Calculated properties

| formula | symmetry | theory | remark | magnetic moment [μB per formula unit] |
|---|---|---|---|---|
| Ba3Pb3Ti5GeO18 | Cm | DFT (r2SCAN) | - | 0.00 |
| MnSO3 | R-3 | r2SCAN+U | - | 0.00 |
| MnPt2Ni9 | P-3m1, #164 | DFT (PBEsol) | another spin order may be lower | 9.52 |
| Cs2Ti6V2O17 | C2/m, #12 | DFT (r2SCAN) | another spin order may be lower | 2.00 |
| Ta2Fe3Ga | P63/mmc, #194 | DFT (PBEsol) | other calculations of this phase find no net moment | 4.33 |
| WSeF2 | C2/c, #15 | r2SCAN+U+rVV10 | - | 0.00 |
| MnP-type WP | Pnma | DFT (r2SCAN) | - | 0.00 |
| WV3S4Te4 | P-6m2, #187 | rev-vdW-DF2 | another spin order may be lower | 2.42 |
| LuAlO3 | Pnma, #62 | DFT (r2SCAN) | - | 0.00 |
| Na2CdSe2 | Ibam, #72 | DFT (r2SCAN) | - | 0.00 |
| Rh2CoSi | I4/mmm, #139 | MVS | another spin order may be lower | 2.63 |
| Ca2Hf3Zr2O12 | P-1, #2 | DFT (PBE) | - | 0.00 |
| Cr3Al4 | I4/mmm, #139 | DFT (PBEsol) | other calculations of this phase find no net moment | 1.89 |
| Na2LiCuTe2 | P-4m2, #115 | HSEsol | - | 0.00 |
| TiTa4SiC4 | P63mc, #186 | DFT (PBE) | - | 0.00 |
| PbHg3Te4 | I-42m | r2SCAN+rVV10 | - | 0.00 |